DFT results

crystal, symmetry, method, result
Ta2Co, "I4/mcm, no. 140", PBEsol+DMFT, Sommerfeld coefficient 5.880 mJ/(mol K²)
RuCu5, "Pm, no. 6", PBEsol+DMFT, Sommerfeld coefficient 8.148 mJ/(mol K²)
FeIr5Al6, Cmmm, r²SCAN, energy above the convex hull 0.0 meV per atom; cohesive energy E_c 6.09 eV per atom; DOS at the Fermi level 0.11 per eV per atom; γ_band 3.2 mJ/(mol K²); mass density 12.47 g/cm^3; formation energy with SOC -0.911 eV per atom
Sc2MnNi9, "P4/mmm, no. 123", r²SCAN, energy above the convex hull 42 meV per atom; cohesive energy E_c 4.72 eV per atom; DOS at the Fermi level 0.58 per eV per atom; γ_band 16.3 mJ/(mol K²); mass density 7.76 g/cm^3
LiNdTiO4, "P4/nmm, no. 129", r²SCAN, entropy of lattice vibrations at 50 K 7.0 J/(mol K); entropy of lattice vibrations at 100 K 29.4 J/(mol K); entropy of lattice vibrations at 200 K 82.6 J/(mol K); entropy of lattice vibrations at 298 K 130.9 J/(mol K); entropy of lattice vibrations at 600 K 235.2 J/(mol K); entropy of lattice vibrations at 1000 K 320.6 J/(mol K)
Zn2Co3O8, P-1, r2SCAN+U, heat capacity C_v at 50 K 23 J/(mol K); heat capacity C_v at 100 K 74 J/(mol K); heat capacity C_v at 200 K 170 J/(mol K); heat capacity C_v at 298 K 230 J/(mol K); heat capacity C_v at 600 K 295 J/(mol K); heat capacity C_v at 1000 K 313 J/(mol K)
Cs3IBr, "P2_1/m, no. 11", r2SCAN+rVV10, energy above the convex hull 76 meV per atom; cohesive energy E_c 2.52 eV per atom; DOS at the Fermi level 0.21 per eV per atom; γ_band 2.45 mJ/(mol K²); mass density 3.19 g/cm^3; formation energy with SOC -1.464 eV per atom
Nb3VS6, "P6_322, no. 182", r²SCAN, entropy of lattice vibrations at 50 K 8 J/(mol K); entropy of lattice vibrations at 100 K 44 J/(mol K); entropy of lattice vibrations at 200 K 138 J/(mol K); entropy of lattice vibrations at 298 K 217 J/(mol K); entropy of lattice vibrations at 600 K 377 J/(mol K); entropy of lattice vibrations at 1000 K 501 J/(mol K)
Ba3Tl4Sb4, Immm, r2SCAN+rVV10, energy above the convex hull 5 meV per atom; cohesive energy E_c 3.18 eV per atom; DOS at the Fermi level 0.18 per eV per atom; γ_band 4.6 mJ/(mol K²); mass density 7.47 g/cm^3; formation energy with SOC -0.703 eV per atom
ZrCoSi, "Pnma, no. 62", PBEsol+DMFT at 600 K with a fixed double counting, relative DMFT spectral weight of the magnetic ions at the poorer gap edge (taken as 0 for no gap or a gap set by a wide band) 0.00 %; electronic heat capacity coefficient by DMFT 6.87 mJ/(mol K²)
Ca5LaTl6, Cmmm, r²SCAN, energy above the convex hull 0.0 meV per atom; cohesive energy E_c 2.77 eV per atom; DOS at the Fermi level 0.50 per eV per atom; γ_band 14.2 mJ/(mol K²); mass density 7.42 g/cm^3; formation energy with SOC -0.587 eV per atom
BaGa2O4 (barium gallate), "P6_3, no. 173", r²SCAN, heat capacity C_v at 50 K 33.6 J/(mol K); heat capacity C_v at 100 K 70.0 J/(mol K); heat capacity C_v at 200 K 112.7 J/(mol K); heat capacity C_v at 298 K 136.5 J/(mol K); heat capacity C_v at 600 K 162.4 J/(mol K); heat capacity C_v at 1000 K 170.1 J/(mol K)